## HfMoN$_2$ [P-6m2]
r2SCAN meta-GGA results
unit cell volume: 43.11 Å³
number of formula units Z: 1

## InSe [P6$_3$mc]
r2SCAN+D3(BJ) results
unit cell volume: 473.8 Å³
number of atoms in the cell: 16
volume per atom: 29.62 Å³

## CdCl$_2$ [R-3m]
DFT-LDA results
unit cell volume (hexagonal axes, 9 atoms): 210.9 Å³

## InLu$_5$ [P4/mmm]
HISS results
unit cell volume: 175.4 Å³
number of formula units Z: 1
volume per atom: 29.23 Å³

## GeNiSiTi [Pm]
GGA-PBEsol results
unit cell volume: 111.4 Å³
number of formula units Z: 2
volume per atom: 13.92 Å³

## Y3Sc3CoIn2 [P-62m]
r2SCAN meta-GGA results
unit cell volume: 224.6 Å³
number of atoms in the cell: 9
volume per atom: 24.96 Å³

## Mo$_2$Si$_8$VW [P4/mmm]
rev-vdW-DF2 results
unit cell volume (12 atoms): 160.5 Å³

## Ba$_2$NbO$_6$Sb [C2/m]
SCAN+rVV10 results
unit cell volume: 303.1 Å³
number of atoms in the cell: 20

## Heusler Fe2CrGa [Fm-3m]
r2SCAN meta-GGA results
unit cell volume: 195.4 Å³
number of formula units Z: 4

## AlNiTi [P-62m]
r2SCAN meta-GGA results
unit cell volume (Z = 3): 124.8 Å³

## Hf2Nb4C3 [C2/m]
HSE06 hybrid DFT results
unit cell volume: 262.7 Å³
number of formula units Z: 2
volume per atom: 14.60 Å³

## STeW [P-3m1]
PBE+D3(BJ) results
unit cell volume (6 atoms): 123.9 Å³
volume per atom: 20.66 Å³

## fcc Ta
r2SCAN meta-GGA results
unit cell volume (4 atoms): 74.87 Å³

## BaW2O6 [P-31m]
vdW-DF2 results
unit cell volume (Z = 1): 148.3 Å³

## BaLaSe$_2$ [R-3m]
GGA-PBEsol results
unit cell volume (hexagonal axes, 12 atoms): 366.0 Å³

## stannite Cu$_2$HgSiTe$_4$
DFT-LDA results
unit cell volume: 425.7 Å³
number of formula units Z: 2
volume per atom: 26.60 Å³

## BCLuNi [P4/nmm]
r2SCAN meta-GGA results
unit cell volume (Z = 2): 90.80 Å³

## Ag$_2$Cl$_6$NaY [R3]
optB88-vdW results
unit cell volume (hexagonal axes): 752.3 Å³
number of formula units Z: 3
volume per atom: 25.08 Å³

## RbK2GaAs2 [Ibam]
r2SCAN+rVV10 results
unit cell volume: 773.3 Å³
number of atoms in the cell: 24

## BiKS$_2$ [R-3m]
r2SCAN meta-GGA results
unit cell volume (hexagonal axes, 12 atoms): 327.5 Å³

## Al$_6$Ti [C2/m]
GGA-PBEsol results
unit cell volume: 227.3 Å³
number of formula units Z: 2

## orthorhombic FeO$_3$Y [Pnma]
r2SCAN+D3 results
unit cell volume (20 atoms): 222.6 Å³
volume per atom: 11.13 Å³

## AgAlSe$_4$Si [I-4]
MACE-MPA-0 (machine-learned potential) results
unit cell volume: 368.1 Å³
number of formula units Z: 2
volume per atom: 26.29 Å³

## Ti2S3 [R-3]
r2SCAN meta-GGA results
unit cell volume (hexagonal axes, 30 atoms): 530.7 Å³
volume per atom: 17.69 Å³